DFT results

PBEsol, harmonic gives Nb5B2P [No. 140] a top-to-bottom frequency ratio of the lowest-lying gap in the PBEsol phonon spectrum (1 when there is no gap) of 1.08, an E_ZPE from PBEsol phonons of 57.6 meV per atom and a phonon entropy at 298 K calculated with the PBEsol functional of 160.8 J/(mol K). PBEsol, harmonic gives TaNbSn [Cmcm] (element: Sn) a top-to-bottom frequency ratio of the lowest-lying gap in the PBEsol phonon spectrum (1 when there is no gap) of 1, an E_ZPE from PBEsol phonons of 27.7 meV per atom, a phonon entropy at 298 K calculated with the PBEsol functional of 105.3 J/(mol K), a PBEsol tin phonon band center of 151 1/cm, a mean force constant of Sn (PBEsol) of 174 N/m and a DFT-PBEsol per-axis ⟨u²⟩^(1/2) of Sn at T = 0 K of 0.0327 angstrom. self-consistent phonons (a learned potential corrected by r²SCAN, on DFT's structure as the potential relaxed it when warm) predicts that CdGeP2 chalcopyrite (temperature: 300) has a vibrational contribution to the free energy at 300 K by SCPH with an interatomic potential corrected to the r2SCAN level of -6.5 meV per atom, a S_vib (300 K, SCPH, r2SCAN-corrected MLIP) of 119.6 J/(mol K), an onset temperature of phonon stability (SCPH, ML potential corrected to r²SCAN) of 0.0 K and a σ^A (300 K, SCPH, r2SCAN-corrected MLIP, no zero-point motion) of 0.19. When it is measured, the standard entropy is 135.6 J/(mol K). r²SCAN, harmonic predicts that double perovskite Ba2YSbO6 [Fm-3m] (element: Y) has an ω_upper/ω_lower of the lowest phonon gap (r2SCAN, 1 if none) of 1.13, a zero-point energy (r2SCAN) of 55.0 meV per atom, a r²SCAN-calculated S_vib at 298 K of 249 J/(mol K), a frequency of the octahedral tilting phonon from r2SCAN (imaginary values given as negative) of 26 1/cm, an Y phonon band center from r2SCAN of 212 1/cm and an yttrium mean force constant ⟨F⟩ calculated with r2SCAN of 270 N/m.